Simulation summary

crystal & space group & case & functional & remark & cleavage energy [J/m²] \\
\hline
tetragonal BiOBr & P4/nmm & sheet, 2 layers & r2SCAN+D3(BJ) & - & 0.3 \\
Bi3Se4 & R-3m, no. 166 & nanosheet, 1L & DFT-LDA & doubtful & 0.4 \\
LuNbS6 & Pm, no. 6 & nanosheet, 1L & PBE+D3(BJ) & - & 0.5 \\
ZrSn3Se8 & P-3m1 & sheet, 1 layer & PET-OMat-S+D3(BJ) (machine-learned potential) & - & 0.4 \\
Ti2Cl3Br3 & R3, no. 146 & nanosheet, 1L & PBE+D3(BJ) & - & 0.2 \\
InGaS2 & R3m & sheet, 3 layers & PET-OMAD-S+D3(BJ) (machine-learned potential) & - & 0.4 \\
bismuth tellurochloride & P6_3mc, no. 186 & nanosheet, 4 monolayers & PBE+D3(BJ) & - & 0.4 \\
BP & P63/mmc & sheet, 2 layers & DFT-LDA & - & 0.2 \\
1T-hafnium disulfide & P-3m1, no. 164 & nanosheet, 2 monolayers & PET-OMAD-S+D3(BJ) (machine-learned potential) & - & 0.7 \\
indium monosulfide & R3m, no. 160 & nanosheet, 4 monolayers & PBE+D3(BJ) & doubtful: differences from other cells or methods may come from unequal k-meshes, smearings or other settings & 0.3 \\
BiVC2 & P3m1, no. 156 & nanosheet, 2 monolayers & PBE+D3(BJ) & - & 0.7 \\
SnGeBi4Te8 & Cm, no. 8 & nanosheet, 1L & PET-OMAD-S+D3(BJ) (machine-learned potential) & - & 0.8 \\
Hf2VSe6 & C2/m, no. 12 & nanosheet, 1L & PBE+D3(BJ) & - & 0.5 \\
InSbTe3 & R3m, no. 160 & nanosheet, 1L & PBE+D3(BJ) & - & 0.5 \\
PbBr2 & R-3m & sheet, 3 layers & rev-vdW-DF2 & - & 0.2 \\
Sb2S3 & R-3m & sheet, 2 layers & SevenNet-l3i5+D3(BJ) (machine-learned potential) & - & 0.4 \\
VOClBr & Imm2 & sheet, 1 layer & vdW-DF-C09 & - & 0.4 \\
In2SeS & P3m1, no. 156 & nanosheet, 2 monolayers & PET-MAD-S 1.6+D3(BJ) (machine-learned potential) & - & 0.3 \\
BiSbSe3 & R3m, no. 160 & nanosheet, 2 monolayers & PBE+D3(BJ) & - & 0.4 \\
Nb2CS2 & R-3m, no. 166 & nanosheet, 2 monolayers & PBE+D3(BJ) & - & 0.6 \\
TaWSe4 & Pmmn, no. 59 & nanosheet, 2 monolayers & PBE+D3(BJ) & - & 0.6 \\
Bi3SbTe6 & Pm, no. 6 & nanosheet, 2 monolayers & r2SCAN+D3(BJ) & - & 0.3 \\
WMoSe4 & Pmma, no. 51 & nanosheet, 2 monolayers & PBE+D3(BJ) & - & 0.6 \\
Hf2ZrS6 & R-3, no. 148 & nanosheet, 2 monolayers & DFT-LDA & - & 0.3 \\